At the r²SCAN+D3(BJ) level, Be2Si2As3P in C2 (remark: doubtful: it includes the strain energy of another functional's geometry) shows a mixing enthalpy with respect to I-42d BeSiP2 and I-42d BeSiAs2 of 3.657 meV/atom.